crystal & space group & method & result \\
\hline
GaAl4N5 & Immm, no. 71 & PBEsol & cell volume V 170.2 Å³; number of formula units Z 2; volume per atom 8.510 Å³ \\
Ba2AgAuAs2 & P-6m2, no. 187 & r2SCAN+rVV10 & volume of the unit cell 162.9 Å³; number of formula units Z 1 \\
MgZn2Se2S & Cm, no. 8 & HSE06 & cell volume (Z = 2) 276.0 Å³ \\
Ba2MgBr6 & P-3m1, no. 164 & PBE & cell volume V (Z = 1) 317.3 Å³; volume per atom 35.26 Å³ \\
Mg2ZnCdS4 & I-4, no. 82 & PBEsol & unit-cell volume (16 atoms) 354.7 Å³ \\
Ti2BS & P6_3/mmc, no. 194 & r²SCAN & volume of the conventional unit cell 106.2 Å³; number of formula units Z 2 \\
LaOs4Sb12 & Im-3 & HSE06+D3 & unit cell volume 773.5 Å³; number of atoms in the cell 34; volume per atom 22.75 Å³ \\
HoOF & R-3m, no. 166 & HSE06 & cell volume V (hexagonal axes, Z = 6) 237.1 Å³ \\
ordered Ba0.5Ca0.5As & P-6m2, no. 187 & r2SCAN+rVV10 & volume of the unit cell (4 atoms) 124.4 Å³ \\
NaLiCl2 & P4/mmm, no. 123 & optB88-vdW & cell volume V 78.18 Å³; number of formula units Z 1 \\
SrSi6N8 & Imm2 & r²SCAN & unit-cell volume 352.2 Å³; number of atoms in the cell 30 \\
Cd7Be8SnO16 & I-4 & r2SCANh & conventional cell volume 666.9 Å³; number of atoms in the cell 64 \\
Cu2B2Te3S & C2, no. 5 & PBEsol & unit cell volume 304.4 Å³; number of formula units Z 2 \\
Pt2P & Fm-3m, no. 225 & LDA & cell volume (12 atoms) 181.7 Å³; volume per atom 15.14 Å³ \\
LuPSe & Pnma, no. 62 & r²SCAN & cell volume V (Z = 4) 240.6 Å³ \\
InB3P2Sb2 & C2, no. 5 & HSE06 & volume of the conventional unit cell (16 atoms) 280.6 Å³ \\
α-cristobalite GeO2 & - & r²SCAN & conventional cell volume 176.6 Å³; number of formula units Z 4 \\
V2CrFe & Fm-3m, no. 225 & PBEsol & volume of the conventional unit cell 184.8 Å³; number of formula units Z 4 \\
Si3C & P-4m2, no. 115 & r²SCAN & cell volume V 58.80 Å³; number of atoms in the cell 4 \\
Ba2AuScO4 & P4/mmm & r²SCAN & unit cell volume 141.9 Å³; number of formula units Z 1 \\
TiTa & P4/nmm, no. 129 & EAM (force field) & cell volume (4 atoms) 71.72 Å³; volume per atom 17.93 Å³ \\
V3S2 & R32, no. 155 & LDA & unit cell volume (hexagonal axes) 202.6 Å³; number of atoms in the cell 15; volume per atom 13.51 Å³ \\
YGe3 & Cmcm & r2SCAN+SOC & volume of the unit cell 330.8 Å³; number of atoms in the cell 16 \\
AlSb & P63/mmc & PET-MAD-S 1.6 (machine-learned potential) & cell volume 93.54 Å³; number of formula units Z 2 \\